double perovskite InAgCs₂F₆ | a photovoltaic cell's simulation (drift-diffusion, with HSE06's gap and AMSET on r2SCAN's bands) | η_cell under lamp irradiation 0 %